* AlGa2N3 in Imm2: GGA-PBE unit cell volume (12 atoms) 136.6 Å³
* GaIn2Sc2Y2N7 in Imm2: GGA-PBEsol cell volume 344.6 Å³, number of atoms in the cell 28
* Zr2BiKO6 in Fm-3m: MACE-MPA-0 (machine-learned potential) unit cell volume (Z = 4) 582.6 Å³, volume per atom 14.56 Å³
* ordered Ga0.25Sc0.25Al0.5N in Cm: HSE cell volume V (16 atoms) 148.9 Å³, volume per atom 9.304 Å³
* CoPt3Fe2 in P4/mmm: PET-OMat-S (machine-learned potential) volume of the conventional unit cell (Z = 1) 82.87 Å³
* Y3AsP2O12 in C222: MACE-MPA-0 (machine-learned potential) conventional cell volume 777.7 Å³, number of formula units Z 2, volume per atom 21.60 Å³
* C16H18Br2Sn in P21: r²SCAN+rVV10 conventional cell volume 816.2 Å³, number of formula units Z 2
* Ag4Co3Sr2 in Fmmm: MACE-MPA-0 (machine-learned potential) (remark: not the ground state) unit-cell volume (36 atoms) 700.3 Å³
* CuNaK2Cl5 in Cmc2_1: r²SCAN+U+rVV10 cell volume (Z = 4) 883.1 Å³
* Na2Mn2PAs in P4mm: MACE-MPA-0 (machine-learned potential) (remark: doubtful: it relaxed to a cell whose proportions differ from the given one's by over 8%) unit cell volume 108.5 Å³, number of formula units Z 1
* Al2Pt5La in I4/mmm: PET-OMat-S (machine-learned potential) conventional cell volume 270.6 Å³, number of formula units Z 2
* ScNaS2 in P6_3/mmc: r²SCAN volume of the unit cell 162.7 Å³, number of atoms in the cell 8
* Sn4Se5Te3 in P3m1: r²SCAN+D3(BJ) volume of the unit cell (12 atoms) 324.5 Å³
* Ru4Co3NaO12 in Im-3: r²SCAN unit cell volume (40 atoms) 403.6 Å³
* Ti2MoAl in Fm-3m: GGA-PBEsol cell volume 248.8 Å³, number of formula units Z 4, volume per atom 15.55 Å³
* trinickel diselenide (Ni3Se2) in Cmcm: vdW-DF3-opt2 unit cell volume 275.6 Å³, number of atoms in the cell 20